Computed values

Compound & Space group & Functional & Result \\
\hline
Er$_3$Pd$_7$P$_4$ & C2/m & r2SCAN meta-GGA & shear modulus 56.7 GPa; E 151 GPa; negative ratio of transverse to axial strain 0.33; mass per unit volume 9.96 g/cm3; incompressibility K 148 GPa; universal anisotropy 0.17 \\
Li$_2$HgAl$_2$S$_5$ & C2 & r2SCAN meta-GGA & shear modulus 22 GPa; E 57 GPa \\
PrAlO3 & Pm-3m & r2SCAN meta-GGA & shear modulus 152 GPa; E 370 GPa; negative ratio of transverse to axial strain 0.22; mass per unit volume 6.72 g/cm3; incompressibility K 217 GPa; universal anisotropy 0.17 \\
La4GaC & Cmc21 & r2SCAN meta-GGA & shear modulus 14.2 GPa; E 37.9 GPa; negative ratio of transverse to axial strain 0.34; mass per unit volume 6.18 g/cm3; incompressibility K 37.8 GPa; universal anisotropy 4.5 \\
Mg$_4$Pt$_5$Al & P4/mmm & r2SCAN meta-GGA & shear modulus 64.0 GPa; E 167 GPa; negative ratio of transverse to axial strain 0.31; mass per unit volume 12 g/cm3; incompressibility K 146 GPa; universal anisotropy 0.61 \\
neodymium tritelluride & Cmcm & r2SCAN+rVV10 & shear modulus 24.7 GPa; E 62.5 GPa; negative ratio of transverse to axial strain 0.27; mass per unit volume 6.99 g/cm3; incompressibility K 40.2 GPa; universal anisotropy 1.9 \\
Co$_4$Zn$_3$ & I4/mmm & r2SCAN meta-GGA & shear modulus 57 GPa; E 153 GPa \\
Sc2NiPt3 & Cmmm & r2SCAN meta-GGA & shear modulus 77.4 GPa; E 203 GPa; negative ratio of transverse to axial strain 0.31; mass per unit volume 13.1 g/cm3; incompressibility K 179 GPa; universal anisotropy 0.28 \\
Na4Fe3AlO8 & P1 & r2SCAN meta-GGA & shear modulus 31 GPa; E 83 GPa \\
orthorhombic BVO & - & r2SCAN meta-GGA & shear modulus 37 GPa; E 97 GPa \\
HfNi5Ge & P4/mmm & r2SCAN meta-GGA & shear modulus 69.5 GPa; E 185 GPa; negative ratio of transverse to axial strain 0.33; mass per unit volume 10.1 g/cm3; incompressibility K 182 GPa; universal anisotropy 0.26 \\
Hf$_{10}$C$_9$ & C2/c & r2SCAN meta-GGA & shear modulus 178 GPa; E 422 GPa; negative ratio of transverse to axial strain 0.19; mass per unit volume 12.6 g/cm3; incompressibility K 223 GPa; universal anisotropy 0.01 \\